Computed values

[the study of a defect in DD-RSH-CAM (with r2SCAN's lattice and size correction)] 4H-ZnS, interstitial silver (Ag_i): defect's donor level by DD-RSH-CAM, below the conduction-band bottom = 0.09 eV, defect's deepest level by DD-RSH-CAM, from the nearer band edge = 0.09 eV
[the study of a defect in DD-RSH-CAM (with r2SCAN+rVV10's lattice and size correction)] ordered Hg0.5Cd0.5Te in No. 115, mercury on the tellurium site (Hg_Te): defect's donor level by DD-RSH-CAM, below the conduction-band bottom = 0.14 eV, defect's deepest level by DD-RSH-CAM, from the nearer band edge = 0.14 eV